{"compound": "C12H9BrO", "space_group": "Cc, no. 9", "method": "r2SCAN+rVV10 shifted to the HSE06 gap", "direct absorption edge (α = 1 μm⁻¹) [eV]": 4.47, "calculated E_onset − Eg [eV]": 0.11, "direct absorption edge (α = 10 μm⁻¹) [eV]": 4.61, "optical absorption coefficient for vertical transitions at a wavelength of 589 nm [per μm]": 0.00, "theoretical maximum power conversion efficiency of a 0.5 μm thick solar cell from direct absorption [%]": 0.0}
{"compound": "apatite-type Eu5P3O12Cl", "method": "r2SCAN shifted to the HSE06 gap", "direct absorption edge (α = 1 μm⁻¹) [eV]": 3.31, "calculated E_onset − Eg [eV]": 0.34, "direct absorption edge (α = 10 μm⁻¹) [eV]": 3.59, "optical absorption coefficient for vertical transitions at a wavelength of 589 nm [per μm]": 0.00, "theoretical maximum power conversion efficiency of a 0.5 μm thick solar cell from direct absorption [%]": 2.2}
{"compound": "HgCrO4", "space_group": "P21/c", "method": "r2SCAN shifted to the HSE06 gap", "direct absorption edge (α = 1 μm⁻¹) [eV]": 3.07, "calculated E_onset − Eg [eV]": 0.07, "direct absorption edge (α = 10 μm⁻¹) [eV]": 3.57, "optical absorption coefficient for vertical transitions at a wavelength of 589 nm [per μm]": 0.00, "theoretical maximum power conversion efficiency of a 0.5 μm thick solar cell from direct absorption [%]": 3.7}
{"compound": "ZnRb6S4", "space_group": "P63mc, no. 186", "method": "r2SCAN+rVV10 shifted to the HSE06 gap", "direct absorption edge (α = 1 μm⁻¹) [eV]": 2.82, "calculated E_onset − Eg [eV]": 0.07, "direct absorption edge (α = 10 μm⁻¹) [eV]": 3.47, "optical absorption coefficient for vertical transitions at a wavelength of 589 nm [per μm]": 0.00, "theoretical maximum power conversion efficiency of a 0.5 μm thick solar cell from direct absorption [%]": 6.8}
{"compound": "C10H6Br2O2S3", "space_group": "P-1, no. 2", "method": "r2SCAN+rVV10 shifted to the HSE06 gap", "direct absorption edge (α = 1 μm⁻¹) [eV]": 3.49, "calculated E_onset − Eg [eV]": 0.02, "direct absorption edge (α = 10 μm⁻¹) [eV]": 3.53, "optical absorption coefficient for vertical transitions at a wavelength of 589 nm [per μm]": 0.00, "theoretical maximum power conversion efficiency of a 0.5 μm thick solar cell from direct absorption [%]": 1.3}
{"compound": "SrSO4", "space_group": "Cmcm, no. 63", "method": "r2SCAN shifted to the HSE06 gap", "direct absorption edge (α = 1 μm⁻¹) [eV]": 9.25, "calculated E_onset − Eg [eV]": 1.52, "direct absorption edge (α = 10 μm⁻¹) [eV]": 9.32, "optical absorption coefficient for vertical transitions at a wavelength of 589 nm [per μm]": 0.00, "theoretical maximum power conversion efficiency of a 0.5 μm thick solar cell from direct absorption [%]": 0.0}
{"compound": "C6H18I2N2", "space_group": "P21/c, no. 14", "method": "r2SCAN+rVV10 shifted to the HSE06 gap", "direct absorption edge (α = 1 μm⁻¹) [eV]": 5.58, "calculated E_onset − Eg [eV]": 0.06, "direct absorption edge (α = 10 μm⁻¹) [eV]": 5.79, "optical absorption coefficient for vertical transitions at a wavelength of 589 nm [per μm]": 0.00, "theoretical maximum power conversion efficiency of a 0.5 μm thick solar cell from direct absorption [%]": 0.0}
{"compound": "SnRb6Cl8", "space_group": "R-3, no. 148", "method": "r2SCAN+rVV10 shifted to the HSE06 gap", "direct absorption edge (α = 1 μm⁻¹) [eV]": 4.77, "calculated E_onset − Eg [eV]": 0.05, "direct absorption edge (α = 10 μm⁻¹) [eV]": 4.77, "optical absorption coefficient for vertical transitions at a wavelength of 589 nm [per μm]": 0.00, "theoretical maximum power conversion efficiency of a 0.5 μm thick solar cell from direct absorption [%]": 0.0}
{"compound": "CmBO3", "space_group": "Pnma", "method": "r2SCAN shifted to the HSE06 gap", "direct absorption edge (α = 1 μm⁻¹) [eV]": 6.00, "calculated E_onset − Eg [eV]": 0.26, "direct absorption edge (α = 10 μm⁻¹) [eV]": 6.79, "optical absorption coefficient for vertical transitions at a wavelength of 589 nm [per μm]": 0.00, "theoretical maximum power conversion efficiency of a 0.5 μm thick solar cell from direct absorption [%]": 0.0}
{"compound": "RbNpV2O8", "space_group": "C2/m", "method": "r2SCAN shifted to the HSE06 gap", "direct absorption edge (α = 1 μm⁻¹) [eV]": 3.17, "calculated E_onset − Eg [eV]": 0.35, "direct absorption edge (α = 10 μm⁻¹) [eV]": 3.51, "optical absorption coefficient for vertical transitions at a wavelength of 589 nm [per μm]": 0.00, "theoretical maximum power conversion efficiency of a 0.5 μm thick solar cell from direct absorption [%]": 3.5}
{"compound": "Sn2P2O7", "space_group": "P-1, no. 2", "method": "r2SCAN+rVV10 shifted to the HSE06 gap", "direct absorption edge (α = 1 μm⁻¹) [eV]": 4.30, "calculated E_onset − Eg [eV]": 0.56, "direct absorption edge (α = 10 μm⁻¹) [eV]": 4.82, "optical absorption coefficient for vertical transitions at a wavelength of 589 nm [per μm]": 0.00, "theoretical maximum power conversion efficiency of a 0.5 μm thick solar cell from direct absorption [%]": 0.0}
{"compound": "Hg2CaCl6", "space_group": "P-1, no. 2", "method": "r2SCAN+rVV10 shifted to the HSE06 gap", "direct absorption edge (α = 1 μm⁻¹) [eV]": 4.37, "calculated E_onset − Eg [eV]": 0.38, "direct absorption edge (α = 10 μm⁻¹) [eV]": 4.93, "optical absorption coefficient for vertical transitions at a wavelength of 589 nm [per μm]": 0.00, "theoretical maximum power conversion efficiency of a 0.5 μm thick solar cell from direct absorption [%]": 0.0}
{"compound": "C10H22N4O10", "space_group": "C2, no. 5", "method": "r2SCAN+rVV10 shifted to the HSE06 gap", "direct absorption edge (α = 1 μm⁻¹) [eV]": 4.50, "calculated E_onset − Eg [eV]": 0.06, "direct absorption edge (α = 10 μm⁻¹) [eV]": 4.51, "optical absorption coefficient for vertical transitions at a wavelength of 589 nm [per μm]": 0.00, "theoretical maximum power conversion efficiency of a 0.5 μm thick solar cell from direct absorption [%]": 0.0}
{"compound": "MgBiO2F", "space_group": "P4mm, no. 99", "method": "r2SCAN shifted to the HSE06 gap", "direct absorption edge (α = 1 μm⁻¹) [eV]": 3.98, "calculated E_onset − Eg [eV]": 0.55, "direct absorption edge (α = 10 μm⁻¹) [eV]": 4.74, "optical absorption coefficient for vertical transitions at a wavelength of 589 nm [per μm]": 0.00, "theoretical maximum power conversion efficiency of a 0.5 μm thick solar cell from direct absorption [%]": 0.0}
{"compound": "MnAg2Cl4", "space_group": "I-42m, no. 121", "method": "r2SCAN+U+rVV10 shifted to the HSE06 gap", "direct absorption edge (α = 1 μm⁻¹) [eV]": 3.72, "calculated E_onset − Eg [eV]": 0.05, "direct absorption edge (α = 10 μm⁻¹) [eV]": 5.42, "optical absorption coefficient for vertical transitions at a wavelength of 589 nm [per μm]": 0.00, "theoretical maximum power conversion efficiency of a 0.5 μm thick solar cell from direct absorption [%]": 0.5}
{"compound": "C8H5BrCl3N3", "space_group": "P21/m, no. 11", "method": "r2SCAN+rVV10 shifted to the HSE06 gap", "direct absorption edge (α = 1 μm⁻¹) [eV]": 3.25, "calculated E_onset − Eg [eV]": 0.08, "direct absorption edge (α = 10 μm⁻¹) [eV]": 3.33, "optical absorption coefficient for vertical transitions at a wavelength of 589 nm [per μm]": 0.00, "theoretical maximum power conversion efficiency of a 0.5 μm thick solar cell from direct absorption [%]": 2.1}
{"compound": "RuCuLi2F8", "space_group": "Cmmm, no. 65", "method": "r2SCAN shifted to the HSE06 gap", "direct absorption edge (α = 1 μm⁻¹) [eV]": 2.95, "calculated E_onset − Eg [eV]": 0.17, "direct absorption edge (α = 10 μm⁻¹) [eV]": 3.48, "optical absorption coefficient for vertical transitions at a wavelength of 589 nm [per μm]": 0.00, "theoretical maximum power conversion efficiency of a 0.5 μm thick solar cell from direct absorption [%]": 3.4}
{"compound": "EuLiF4", "space_group": "I41/a, no. 88", "method": "r2SCAN shifted to the HSE06 gap", "direct absorption edge (α = 1 μm⁻¹) [eV]": 5.43, "calculated E_onset − Eg [eV]": 0.00, "direct absorption edge (α = 10 μm⁻¹) [eV]": 6.92, "optical absorption coefficient for vertical transitions at a wavelength of 589 nm [per μm]": 0.00, "theoretical maximum power conversion efficiency of a 0.5 μm thick solar cell from direct absorption [%]": 0.0}
{"compound": "LaKSiS4", "space_group": "P21, no. 4", "method": "r2SCAN+rVV10 shifted to the HSE06 gap", "direct absorption edge (α = 1 μm⁻¹) [eV]": 3.77, "calculated E_onset − Eg [eV]": 0.15, "direct absorption edge (α = 10 μm⁻¹) [eV]": 4.40, "optical absorption coefficient for vertical transitions at a wavelength of 589 nm [per μm]": 0.00, "theoretical maximum power conversion efficiency of a 0.5 μm thick solar cell from direct absorption [%]": 0.3}
{"compound": "SiO2", "space_group": "P6222", "method": "r2SCAN shifted to the HSE06 gap", "direct absorption edge (α = 1 μm⁻¹) [eV]": 9.23, "calculated E_onset − Eg [eV]": 1.73, "direct absorption edge (α = 10 μm⁻¹) [eV]": 9.54, "optical absorption coefficient for vertical transitions at a wavelength of 589 nm [per μm]": 0.00, "theoretical maximum power conversion efficiency of a 0.5 μm thick solar cell from direct absorption [%]": 0.0}
{"compound": "AgSrAsO4", "space_group": "Imma, no. 74", "method": "r2SCAN shifted to the HSE06 gap", "direct absorption edge (α = 1 μm⁻¹) [eV]": 4.11, "calculated E_onset − Eg [eV]": 1.05, "direct absorption edge (α = 10 μm⁻¹) [eV]": 4.78, "optical absorption coefficient for vertical transitions at a wavelength of 589 nm [per μm]": 0.00, "theoretical maximum power conversion efficiency of a 0.5 μm thick solar cell from direct absorption [%]": 0.3}
{"compound": "AlMnNaF6", "space_group": "P-31c, no. 163", "method": "r2SCAN+U shifted to the HSE06 gap", "direct absorption edge (α = 1 μm⁻¹) [eV]": 7.80, "calculated E_onset − Eg [eV]": 1.32, "direct absorption edge (α = 10 μm⁻¹) [eV]": 9.52, "optical absorption coefficient for vertical transitions at a wavelength of 589 nm [per μm]": 0.00, "theoretical maximum power conversion efficiency of a 0.5 μm thick solar cell from direct absorption [%]": 0.0}
{"compound": "VNaO2F2", "space_group": "P21, no. 4", "method": "r2SCAN shifted to the HSE06 gap", "direct absorption edge (α = 1 μm⁻¹) [eV]": 4.45, "calculated E_onset − Eg [eV]": 0.59, "direct absorption edge (α = 10 μm⁻¹) [eV]": 4.47, "optical absorption coefficient for vertical transitions at a wavelength of 589 nm [per μm]": 0.00, "theoretical maximum power conversion efficiency of a 0.5 μm thick solar cell from direct absorption [%]": 0.0}
{"compound": "HgZnSe4C4N4", "space_group": "I-4, no. 82", "method": "r2SCAN shifted to the HSE06 gap", "direct absorption edge (α = 1 μm⁻¹) [eV]": 3.65, "calculated E_onset − Eg [eV]": 0.35, "direct absorption edge (α = 10 μm⁻¹) [eV]": 3.69, "optical absorption coefficient for vertical transitions at a wavelength of 589 nm [per μm]": 0.00, "theoretical maximum power conversion efficiency of a 0.5 μm thick solar cell from direct absorption [%]": 0.6}
{"compound": "MnCuSr3O6", "space_group": "C2/c, no. 15", "method": "r2SCAN+U shifted to the HSE06 gap", "direct absorption edge (α = 1 μm⁻¹) [eV]": 3.77, "calculated E_onset − Eg [eV]": 0.14, "direct absorption edge (α = 10 μm⁻¹) [eV]": 3.77, "optical absorption coefficient for vertical transitions at a wavelength of 589 nm [per μm]": 0.00, "theoretical maximum power conversion efficiency of a 0.5 μm thick solar cell from direct absorption [%]": 0.2}
{"compound": "α-AgNpO5Se", "method": "r2SCAN shifted to the HSE06 gap", "direct absorption edge (α = 1 μm⁻¹) [eV]": 3.97, "calculated E_onset − Eg [eV]": 0.03, "direct absorption edge (α = 10 μm⁻¹) [eV]": 5.58, "optical absorption coefficient for vertical transitions at a wavelength of 589 nm [per μm]": 0.00, "theoretical maximum power conversion efficiency of a 0.5 μm thick solar cell from direct absorption [%]": 0.0}
{"compound": "NiCeLi2O4", "space_group": "I-4m2, no. 119", "method": "r2SCAN+U shifted to the HSE06 gap", "direct absorption edge (α = 1 μm⁻¹) [eV]": 4.14, "calculated E_onset − Eg [eV]": 0.29, "direct absorption edge (α = 10 μm⁻¹) [eV]": 4.50, "optical absorption coefficient for vertical transitions at a wavelength of 589 nm [per μm]": 0.00, "theoretical maximum power conversion efficiency of a 0.5 μm thick solar cell from direct absorption [%]": 0.0}
{"compound": "Na3Ag(NO3)4", "space_group": "R32", "method": "r2SCAN shifted to the HSE06 gap", "direct absorption edge (α = 1 μm⁻¹) [eV]": 4.85, "calculated E_onset − Eg [eV]": 0.61, "direct absorption edge (α = 10 μm⁻¹) [eV]": 5.14, "optical absorption coefficient for vertical transitions at a wavelength of 589 nm [per μm]": 0.00, "theoretical maximum power conversion efficiency of a 0.5 μm thick solar cell from direct absorption [%]": 0.0}
{"compound": "Ca2SrBaS4", "space_group": "Imma, no. 74", "method": "r2SCAN+rVV10 shifted to the HSE06 gap", "direct absorption edge (α = 1 μm⁻¹) [eV]": 3.69, "calculated E_onset − Eg [eV]": 0.57, "direct absorption edge (α = 10 μm⁻¹) [eV]": 3.90, "optical absorption coefficient for vertical transitions at a wavelength of 589 nm [per μm]": 0.00, "theoretical maximum power conversion efficiency of a 0.5 μm thick solar cell from direct absorption [%]": 1.0}
{"compound": "PdCoLiO4", "space_group": "Imma, no. 74", "method": "r2SCAN+U shifted to the HSE06 gap", "direct absorption edge (α = 1 μm⁻¹) [eV]": 2.88, "calculated E_onset − Eg [eV]": 0.09, "direct absorption edge (α = 10 μm⁻¹) [eV]": 3.18, "optical absorption coefficient for vertical transitions at a wavelength of 589 nm [per μm]": 0.00, "theoretical maximum power conversion efficiency of a 0.5 μm thick solar cell from direct absorption [%]": 5.9}
{"compound": "ZnBrCl", "space_group": "Cmc21", "method": "r2SCAN+rVV10 shifted to the HSE06 gap", "direct absorption edge (α = 1 μm⁻¹) [eV]": 5.04, "calculated E_onset − Eg [eV]": 0.08, "direct absorption edge (α = 10 μm⁻¹) [eV]": 5.77, "optical absorption coefficient for vertical transitions at a wavelength of 589 nm [per μm]": 0.00, "theoretical maximum power conversion efficiency of a 0.5 μm thick solar cell from direct absorption [%]": 0.0}
{"compound": "C18H16", "space_group": "P21/c, no. 14", "method": "r2SCAN+rVV10 shifted to the HSE06 gap", "direct absorption edge (α = 1 μm⁻¹) [eV]": 4.49, "calculated E_onset − Eg [eV]": 0.28, "direct absorption edge (α = 10 μm⁻¹) [eV]": 5.20, "optical absorption coefficient for vertical transitions at a wavelength of 589 nm [per μm]": 0.00, "theoretical maximum power conversion efficiency of a 0.5 μm thick solar cell from direct absorption [%]": 0.0}